Computed values

* AlGaSe2Te in R3m: HSE06+D3 unit cell volume (hexagonal axes, 15 atoms) 376.5 Å³